DFT results

compound	space group	theory	result
Pb4GeS4Se	R3m	GGA-PBEsol	unit cell volume (hexagonal axes) 744.9 Å³; number of atoms in the cell 30
WVSe2Te2	P3m1	r2SCAN+rVV10	unit cell volume (6 atoms) 138.8 Å³